{"compound": "AgLi2AsS4", "space_group": "I-42m", "method": "DFT-PBEsol", "refractive index difference ne − no": -0.217}
{"compound": "gallium aluminum nitride (Ga₂Al₃N₅)", "space_group": "R3m, rhombohedral", "method": "DFT-PBEsol", "refractive index difference ne − no": -0.008}